formula, space group, case, theory, remark, result, experimental value
SrCaPb2O6, "Pmc21, no. 26", -, r2SCAN, doubtful, mean electronic relative permittivity 5.585; long-wavelength refractive index (mean over directions) 2.363, -
KNaPuBr6, "P-31c, no. 163", -, r2SCAN+rVV10, -, effective density of valence states at 300 K 1.2e+20 per cm³; distance to the next valence band of its spin 0.00 eV; distance to the valence top of the other spin 0.39 eV, -
1:2 ordered perovskite barium magnesium tantalum oxide, -, -, PBE+D3, -, calculated band gap 3.40 eV, -
ZrNbAl4, "F-43m, no. 216", -, r2SCAN, -, states at the Fermi level 0.34 per eV per atom, -
CaNi(AsO4)(OH), "P212121, no. 19", -, HSE06, -, electronic permittivity 3.23; refractive index 1.80; birefringence 0.030; reflectance below the gap 0.081; electronic polarisability 9.96 Å³ per formula unit, "refractive index 1.77 (nickelaustinite, at 589 nm, least principal value, natural, contains some Cu, Zn, Fe, Mg, Co)"
I-42d magnesium germanium arsenide (001) deposited on I4/mmm Ba4Sb2O(001), -, -, r2SCAN+rVV10 with HSE06 band edges, -, valence offset (film less substrate) -0.42 eV; conduction offset (film less substrate) 0.14 eV, -
calcium indium oxide (CaIn2O4), "Pnma, no. 62", holes in the valence band, HSE06 + spin-orbit coupling, -, Seebeck coefficient at 900 K (doping 1e+18 per cm³) 865 μV/K; Seebeck coefficient at 900 K (doping 1e+19 per cm³) 667 μV/K; Seebeck coefficient at 900 K (doping 1e+20 per cm³) 469 μV/K; Seebeck coefficient at 900 K (doping 1e+21 per cm³) 270 μV/K, -
"amorphous tin gallium zinc oxide (Ga/(Sn+Ga+Zn) = 0.38, Zn/(Sn+Ga+Zn) = 0.09)", -, -, r2SCAN+rVV10, a learned potential made the glass, harmonic heat capacity (100 K) 0.171 J/(g K); harmonic heat capacity (150 K) 0.257 J/(g K); harmonic heat capacity (200 K) 0.326 J/(g K); harmonic heat capacity (250 K) 0.377 J/(g K); harmonic heat capacity (300 K) 0.415 J/(g K); harmonic heat capacity (400 K) 0.464 J/(g K), -
Ca2LaPtO6, "P21/c, no. 14", -, r2SCAN, -, field gradient Vzz (Ca) -2.94 ×10²¹ V/m²; field gradient's asymmetry (Ca) 0.91; quadrupole coupling size (Ca) 2.90 MHz; highest NQR line (Ca) 0.566 MHz; field gradient Vzz (La) 9.81 ×10²¹ V/m²; field gradient's asymmetry (La) 0.93, -
FeCrTeO6, "P-421m, no. 113", (100) facet, r2SCAN, -, surface energy 1.36 J/m2, -
Mg6Ni, P-1, -, r2SCAN, -, field gradient Vzz (Ni) -0.65 ×10²¹ V/m²; field gradient's asymmetry (Ni) 0.28; quadrupole coupling size (Ni) 2.55 MHz; highest NQR line (Ni) 1.29 MHz, -
MgZn3S3Se, "Amm2, no. 38", "biaxially strained by -3% in the (001) plane, cell otherwise fixed", r2SCAN, without LO-TO splitting, highest zone-center phonon frequency 389 cm-1, -
CuScAs2O7, "C2, no. 5", -, r2SCAN, -, refractive indices for light polarised (at θ = 60° from z and φ = 180° from x) 1.925; refractive indices for light polarised (along b) 2.059; refractive indices for light polarised (at θ = 30° from z and φ = 0° from x) 2.162, -
PdPt2In4, "R-3m, no. 166", -, r2SCAN, -, width of hyperbolic range 0.00 eV; mean interband ε2 from 800 to 2500 nm 40, -
Ta2AuNiCu2In2, P-4m2, -, HSE12s+SOC, -, calculated band gap 0.00 eV, -
MgAlON, "Pca21, no. 29", at T = 600 K, r2SCAN, -, median free path (heat carriers) 44 nm; median speed (heat carriers) 4.7 km/s; median lifetime (heat carriers) 7.9 ps, -